rhombohedral TiCu$_{9}$In$_{2}$ intermetallic [R$\bar{3}$m] was studied in r2SCAN meta-GGA, where its cell volume V (hexagonal axes, Z = 3) equals 497.2 Å³.